Simulation summary

LaPt2As2 [I4/mmm] was studied in r²SCAN, where its volume-normalized absorption cross section of a small nanosphere in water (400–700 nm) equals 19 μm²/μm³ and its volume-normalized absorption cross section of a small nanosphere in water (700–1350 nm) equals 6.3 μm²/μm³.